Crystal	Symmetry	Method	Superconducting Tc within the isotropic approximation to Eliashberg theory [K]
As2 K1 Rh2	I4/mmm	isotropic Eliashberg theory in PBEsol	0.0